First-principles data

Q: What does GGA-PBEsol give for Sc3CuSiSe7 [P63, #173]?
A: The ΔH_f is -1.1 eV/atom.